Calculated properties

According to CHGNet 0.3.0 (machine-learned potential), W6MoN7 (P-6m2) has a volume of the unit cell (14 atoms) of 145.3 Å³ and a volume per atom of 10.38 Å³.